Simulation summary

a-O66.67Zr33.33, P_O by HSE06 (remark: this method missed its lab check; a learned potential made the glass; only 2 of 6 sites gave a value) -> standard deviation over sites of the vertical level above valence band (charge +1 to 0) 0.19 eV
cubic BAs (F-43m), boron-vacancy-assisted migration of boron-site gallium, zinc-blende, q=-3 by HSE06 (remark: The r2SCAN search in 216 sites also met a path whose top is at only about 3.4 eV) -> migration barrier (in all three dimensions) 3.94 eV, top of the highest hop in which the guest moves 1.74 eV
IrSi deposited on AlSb(001) by r2SCAN with HSE06 band edges (remark: this method failed a lab check: a barrier's change between two contacts on one III–V crystal; this method failed a lab check: a barrier's change between two nitrides or other such compounds on Si or Ge) -> electron barrier 0.91 eV, hole barrier 0.67 eV
tetragonal Ni12MnSb3 (P4/mmm) by r2SCAN with spin–orbit coupling -> spin magnetisation 0.39 T
scheelite-type LaAsO4, Sb_As, 1 in 10 by LDA (remark: doubtful: it includes the strain energy of another functional's geometry) -> substitution energy 0.85 eV
hexagonal Al11MnLaO19 (P63mc) by r2SCAN+U -> electron density of states mass 30 m_e, effective density of conduction states at 300 K 4e+21 per cm³, distance to the next conduction band of its spin 0.00 eV, hole mass 3.2 m_e, hole density of states mass 6.4 m_e, effective density of valence states at 300 K 4.1e+20 per cm³
triclinic Sn5Pt5Nb4 (P1), Zn_Pt (7-fold site), 1 in 10 by vdW-DF-cx (remark: doubtful: the moment doesn't fit the electron count, so bands are partly filled on this k-mesh) -> net spin moment of the cell 0.863 μB, largest spin moment on one atom 0.249 μB
Sc8C3OSe4 (R-3m) by r2SCAN -> shear modulus 86.6 GPa, Young's modulus 210 GPa, Poisson ratio 0.21, density 4.71 g/cm³, hydrostatic bulk modulus 122 GPa, universal anisotropy index 0.03
monoclinic Pd5Ni2La4 (P2/m) by r2SCAN -> calculated band gap 0.00 eV
triclinic Gd3BO3S3 (P-1) by r2SCAN -> largest spin moment within a sphere 6.92 μB
orthorhombic CaAsO3 (Cmcm) by r2SCAN -> sunlight absorbed by an opaque piece 63 %, width of hyperbolic range 2.93 eV, mean interband ε2 from 800 to 2500 nm 0.03
Cs2TeI6 (Fm-3m), Nb on Te's site by HSE06 -> transition level above valence band (+1/0) 0.62 eV, transition level below conduction band (+1/0) 1.15 eV, transition level above valence band (0/-1) 1.71 eV, transition level below conduction band (0/-1) 0.06 eV
Y5CS4 (I4/mmm) by r2SCAN -> interband ε2 (0.5 eV) 65, interband ε2 (0.75 eV) 13, interband ε2 (1 eV) 4.6, interband ε2 (1.25 eV) 2.7, interband ε2 (1.5 eV) 2.2, interband ε2 (2 eV) 5.1
tetragonal Y2CaAs2 (P4/mbm) by r2SCAN -> shear modulus 47.1 GPa, Young's modulus 115 GPa, Poisson ratio 0.23, density 4.98 g/cm³, hydrostatic bulk modulus 69.9 GPa, universal anisotropy index 0.14
monoclinic SrTeF6 (C2/m), (100) facet, 8.9 Å film by SevenNet-0 (machine-learned potential) -> surface energy 0.07 J/m2
Zn3V2O8 (C2/m) by PBEsol+U -> electron effective mass 2.23 m_e
ZrNi4Al8 (I4/mmm) by r2SCAN -> calculated band gap 0.00 eV
orthorhombic NpSrO3 (Imma) by r2SCAN -> electron density of states mass 4.6 m_e, effective density of conduction states at 300 K 2.4e+20 per cm³, distance to the next conduction band of its spin 0.00 eV, hole mass 5.5 m_e, hole density of states mass 14 m_e, effective density of valence states at 300 K 1.3e+21 per cm³
CsCl-type RuSi (Pm-3m), +2.25% shear strain between [110] and [001] by PBEsol (remark: without LO-TO splitting) -> highest zone-center phonon 267 cm-1
Ba2Au3Cu (Fmmm), neutral Cu-on-Au antisite (site 1 of 2), 36-atom cell by HSE06 -> density of states within about 0.4 eV of the Fermi level 0.326 states/eV per atom
orthorhombic TaBa2O3N (Cmcm), conduction electrons by HSE06 with spin–orbit coupling -> Seebeck coefficient at 300 K (doping 1e+18 per cm³) -477 μV/K, Seebeck coefficient at 300 K (doping 1e+19 per cm³) -279 μV/K, Seebeck coefficient at 300 K (doping 1e+20 per cm³) -91 μV/K
Al2Ge2Te5 (P-3m1) by r2SCAN+D4 -> barrier to sliding 1.35 meV/Å², barrier to sliding, at the harder gap if there are two 1.35 meV/Å²
tetragonal In5CoCa (P4/mmm) by r2SCAN -> shear modulus 34.4 GPa, Young's modulus 86.0 GPa, Poisson ratio 0.25, density 7.08 g/cm³, hydrostatic bulk modulus 57.1 GPa, universal anisotropy index 0.06
orthorhombic InRbO (Cmcm) by r2SCAN -> formation energy -1.23 eV/atom
monoclinic NaGeCl3 (P21/c) by r2SCAN+rVV10 -> quadrupole coupling size (Ge) 39.2 MHz, highest NQR line (Ge) 6.49 MHz
rhombohedral CuPt3Ge6 (R-3m) by optB88-vdW -> calculated band gap 0.00 eV
Y3RuZn2 (P4/mmm) by r2SCAN -> states at the Fermi level per eV per atom of its element (Y 4d) 0.81, states at the Fermi level per eV per atom of its element (Ru 4d) 0.46, states at the Fermi level per eV per atom of its element (Zn 3d) 0.016
rhombohedral Ag6Nb2Ta (R-3m) by PET-OMat-S (machine-learned potential) -> volume 17.5 Å³/atom
trigonal RaSb2O6 (P-31m), (10-11) facet, 11.0 Å film by HSE06 -> surface energy 0.78 J/m2
orthorhombic Al3Au4La2 (Cmce) by r2SCAN -> states at the Fermi level per eV per atom of its element (La 5d) 0.84, states at the Fermi level per eV per atom of its element (La 4f) 0.085, states at the Fermi level per eV per atom of its element (Au 5d) 0.091, states at the Fermi level per eV per atom of its element (Al 3p) 0.41
La2BiO2(101) [I4/mmm]/W2B(001) [I4/mcm] stack by r2SCAN+rVV10 -> work of separation 2.32 J/m², shortest distance across 1.96 Å, contact potential -1.89 eV
rhombohedral CrSc3O6 (R-3) by revPBE (remark: in its own antiferromagnetic order) -> magnetic moment 0.00 μB/atom